First-principles data

1. ZnPd6Ta (P4/mmm): DFT (r2SCAN) bulk elastic modulus 191 GPa
2. Rh6TaSc (Fm-3m): DFT (r2SCAN) bulk elastic modulus 246 GPa
3. ZnCdSb4 (P41): DFT (r2SCAN) bulk elastic modulus 41 GPa
4. orthorhombic AlSmO3: DFT (r2SCAN) bulk elastic modulus 200 GPa; vs expt.: bulk modulus 198 GPa (perovskite, isotropic aggregate)